Computed values

ScSeF [#12], (001)-plane biaxial strain: +2.25%, cell clamped out of plane / HSE06+D3 / lowest optical-branch frequency at the BZ center (negative for an imaginary mode): 84.21 1/cm
SrMgAl3 [I-4m2] / PET-MAD-S 1.6 (machine-learned potential) / lowest optical-branch frequency at the BZ center (negative for an imaginary mode): 124.5 1/cm
Pd$_{7}$Ni [#225] / HSE06 / lowest optical-branch frequency at the BZ center (negative for an imaginary mode): 83.64 1/cm
W3MoC4 [Cmm2] / PET-MAD-S 1.6 (machine-learned potential) / lowest optical-branch frequency at the BZ center (negative for an imaginary mode): 162.4 1/cm
Ti$_{3}$CuAl$_{2}$ [#123] / HSE06 / lowest optical-branch frequency at the BZ center (negative for an imaginary mode): 119.1 1/cm
CaCuN [#131] / r²SCAN / lowest optical-branch frequency at the BZ center (negative for an imaginary mode): 90.19 1/cm / mean κ$_{lat}$ (T = 300 K): 12.23 W/m·K / κ$_{L}$ (⊥ c, 300 K): 15.51 W/m·K / lattice contribution to the c-axis thermal conductivity at 300 K: 5.676 W/m·K / average κ$_{L}$ at 300 K (isotopically pure): 12.58 W/m·K
Cs$_{4}$H$_{4}$TeS$_{3}$ [#8], fixed Rb$_{4}$H$_{4}$TeS$_{3}$ cell / HSE06 / lowest optical-branch frequency at the BZ center (negative for an imaginary mode): 21.23 1/cm
RbMgH2F [P4/mmm], +0.75% uniaxial strain along [110] / PBEsol+D4 / lowest optical-branch frequency at the BZ center (negative for an imaginary mode): 157.0 1/cm / ε$_{∞}$ (isotropic average): 3.148 / mean long-wavelength refractive index: 1.774
HfZr$_{4}$Zn$_{3}$ [#123] / PET-OMat-S (machine-learned potential) / lowest optical-branch frequency at the BZ center (negative for an imaginary mode): 60.11 1/cm
HfNbCSb [P63mc] / PBEsol / lowest optical-branch frequency at the BZ center (negative for an imaginary mode): 75.15 1/cm / ρ$_{ph}$(300 K) in the ab plane: 20.44 μΩ-cm / ρ$_{ph}$(300 K) along c: 23.65 μΩ-cm / electron-phonon coupling strength λ: 0.287 / electron mean free path at 300 K: 10.51 nm
ordered CaIn$_{1.5}$Ga$_{0.5}$Te$_{4}$ [#6], (010) plane strained biaxially by +1.2% / r²SCAN / lowest optical-branch frequency at the BZ center (negative for an imaginary mode): 20.59 1/cm
Rh$_{3}$Pd$_{3}$Zn$_{3}$InGa$_{2}$ [#35], under 8 GPa / MACE-MPA-0 (machine-learned potential) / lowest optical-branch frequency at the BZ center (negative for an imaginary mode): 60.74 1/cm
InGaSe$_{3}$ [#11] / rVV10 / lowest optical-branch frequency at the BZ center (negative for an imaginary mode): 24.68 1/cm
HgZn4S5 [I-4], +1.6% biaxial strain in the (001) plane / r²SCAN / lowest optical-branch frequency at the BZ center (negative for an imaginary mode): 55.75 1/cm / ε$_{∞}$ (isotropic average): 5.980 / mean long-wavelength refractive index: 2.445
Al$_{4}$InNPAs$_{3}$ [#8], fixed Al$_{4}$GaNPAs$_{3}$ cell / PBEsol / lowest optical-branch frequency at the BZ center (negative for an imaginary mode): 67.94 1/cm
TiWGeSi$_{3}$ [#99] / PBEsol / lowest optical-branch frequency at the BZ center (negative for an imaginary mode): 172.0 1/cm / ρ$_{ph}$(300 K) in the ab plane: 14.68 μΩ-cm / ρ$_{ph}$(300 K) along c: 22.15 μΩ-cm / electron-phonon coupling strength λ: 0.313 / electron mean free path at 300 K: 10.03 nm